## rhombohedral HoPm3Rb4S8 (space group R-3m, rhombohedral)
r²SCAN+rVV10 shifted to the HSE06 gap results
long-wavelength index of refraction: 2.16
clamped-ion dielectric permittivity ε(∞): 4.67
n at 589 nm: 2.27
birefringence Δn at long wavelengths: 0.100
optical birefringence at 589 nm: 0.127
Abbe number: 14

## Mg3Ni5O8 (space group R-3m)
r²SCAN+U shifted to the HSE06 gap results
long-wavelength index of refraction: 1.98
clamped-ion dielectric permittivity ε(∞): 3.92
n at 589 nm: 2.02
birefringence Δn at long wavelengths: 0.000
optical birefringence at 589 nm: 0.000
Abbe number: 32

## orthorhombic Ba3P3O10Cl (space group Pca21, orthorhombic)
r²SCAN shifted to the HSE06 gap results
long-wavelength index of refraction: 1.65
clamped-ion dielectric permittivity ε(∞): 2.72
n at 589 nm: 1.66
birefringence Δn at long wavelengths: 0.022
optical birefringence at 589 nm: 0.023
Abbe number: 68

## monoclinic ErTb2Tl3Se6 (space group C2/m, monoclinic)
r²SCAN+rVV10 shifted to the HSE06 gap results
long-wavelength index of refraction: 2.74
clamped-ion dielectric permittivity ε(∞): 7.50
n at 589 nm: 2.99
birefringence Δn at long wavelengths: 0.094
optical birefringence at 589 nm: 0.121
photon energy at which the direct absorption coefficient reaches 1 μm⁻¹: 2.86 eV

## orthorhombic Ag3TlS2 (space group Pbcn, orthorhombic)
r²SCAN shifted to the HSE06 gap results
long-wavelength index of refraction: 3.04
clamped-ion dielectric permittivity ε(∞): 9.21
n at 589 nm: 3.71
birefringence Δn at long wavelengths: 0.070
optical birefringence at 589 nm: 0.547
photon energy at which the direct absorption coefficient reaches 1 μm⁻¹: 1.54 eV

## monoclinic BiEr2Na3Te6 (space group C2/m, monoclinic)
r²SCAN+rVV10 shifted to the HSE06 gap results
long-wavelength index of refraction: 2.85
clamped-ion dielectric permittivity ε(∞): 8.13
n at 589 nm: 3.26
birefringence Δn at long wavelengths: 0.207
optical birefringence at 589 nm: 0.347
photon energy at which the direct absorption coefficient reaches 1 μm⁻¹: 2.81 eV

## monoclinic GaCoTlF6 (space group C2, monoclinic)
r²SCAN+U shifted to the HSE06 gap results
long-wavelength index of refraction: 1.54
clamped-ion dielectric permittivity ε(∞): 2.38
n at 589 nm: 1.56
birefringence Δn at long wavelengths: 0.002
optical birefringence at 589 nm: 0.002
Abbe number: 49

## cubic EuLiFr2Cl6 (space group Fm-3m, cubic)
r²SCAN+rVV10 shifted to the HSE06 gap results
long-wavelength index of refraction: 1.76
clamped-ion dielectric permittivity ε(∞): 3.11
n at 589 nm: 1.86
photon energy at which the direct absorption coefficient reaches 1 μm⁻¹: 2.38 eV
calculated E_onset − Eg: 0.08 eV
photon energy at which the direct absorption coefficient reaches 10 μm⁻¹: 2.60 eV